| crystal | symmetry | functional | result |
|---|---|---|---|
| LaRuIn | C2/m | DFT (r2SCAN) | imaginary dielectric function ε_2 (interband only) at 0.5 eV 63; imaginary dielectric function ε_2 (interband only) at 0.75 eV 52; imaginary dielectric function ε_2 (interband only) at 1 eV 33; imaginary dielectric function ε_2 (interband only) at 1.25 eV 23; imaginary dielectric function ε_2 (interband only) at 1.5 eV 16; imaginary dielectric function ε_2 (interband only) at 2 eV 18 |
| SrMo2Si2C | P4/mmm | DFT (r2SCAN) | imaginary dielectric function ε_2 (interband only) at 0.5 eV 14; imaginary dielectric function ε_2 (interband only) at 0.75 eV 18; imaginary dielectric function ε_2 (interband only) at 1 eV 28; imaginary dielectric function ε_2 (interband only) at 1.25 eV 24; imaginary dielectric function ε_2 (interband only) at 1.5 eV 23; imaginary dielectric function ε_2 (interband only) at 2 eV 24 |
| SrMg2Cu2Ge2 | R-3m | DFT (r2SCAN) | imaginary dielectric function ε_2 (interband only) at 3 eV 23; imaginary dielectric function ε_2 (interband only) at 5 eV 7.2 |
| ZrTe | P-6m2 | DFT (r2SCAN) | imaginary dielectric function ε_2 (interband only) at 3 eV 13; imaginary dielectric function ε_2 (interband only) at 5 eV 12 |